Computed values

Pt₂Y₅Ge₅ [C2/m, No. 12] was studied in r2SCAN meta-GGA, where its unit-cell volume equals 529.0 Å³, its number of formula units Z equals 2 and its volume per atom equals 22.04 Å³. Within r2SCAN meta-GGA, Cu₃PS₄ [Pm, No. 6] is found to have a unit cell volume of 139.5 Å³ and a number of formula units Z of 1.